Computed values

[r2SCAN meta-GGA] TiCuGe in Pnma, No. 62, isolated As solute atom (remark: it replaces Ge): heat of solution at saturation = 0.42 eV, change of volume = -0.1 Å³ per solute atom
[r2SCAN meta-GGA] YNi12B6 in R-3m, No. 166, isolated Te solute atom (remark: it replaces Y): heat of solution at saturation = 3.40 eV, change of volume = 3.6 Å³ per solute atom
[r2SCAN meta-GGA] C54 titanium disilicide, isolated Pt solute atom (remark: it replaces Ti): heat of solution at saturation = 1.24 eV, change of volume = -1.4 Å³ per solute atom
[r2SCAN meta-GGA] Ti6C2O in P4_2/mnm, No. 136, isolated Rh solute atom (remark: it replaces Ti): heat of solution at saturation = 2.90 eV, change of volume = -1.0 Å³ per solute atom
[r2SCAN meta-GGA] Zr2Ga3 in Fdd2, dilute Bi solute (remark: it replaces Ga): heat of solution at saturation = 0.87 eV, change of volume = 11.7 Å³ per solute atom
[r2SCAN meta-GGA] Mg2NiRh5B2 in P4/mbm, No. 127, isolated Hf solute atom (remark: it replaces Mg): heat of solution at saturation = 0.32 eV, change of volume = 4.1 Å³ per solute atom
[r2SCAN meta-GGA] Hf5Al3N in P6_3/mcm, No. 193, isolated Co solute atom (remark: it replaces Hf): heat of solution at saturation = 0.62 eV, change of volume = -12.8 Å³ per solute atom, solute moment = 1.3 μB
[r2SCAN meta-GGA] TiW in Fd-3m, dilute Cu solute (remark: it replaces Ti): heat of solution at saturation = 0.73 eV, change of volume = -5.1 Å³ per solute atom
[r2SCAN meta-GGA] Ta5N6 in P6_3/mcm, No. 193, isolated Al solute atom (remark: it replaces Ta): heat of solution at saturation = -0.26 eV, change of volume = -3.9 Å³ per solute atom